DFT results

## ordered Ba0.5Sr0.5 (space group No. 221)
PBE+D3 results
remark: doubtful: it includes the strain energy of another functional's geometry
mixing enthalpy (reference states: Ba and Sr, both in space group Im-3m): 5.444 meV atom⁻¹